Formula; Space group; Functional; Mean distance from the Nb site to its 10 nearest neighbours [Å]
NbMoSi₄; C2/m; r²SCAN; 2.670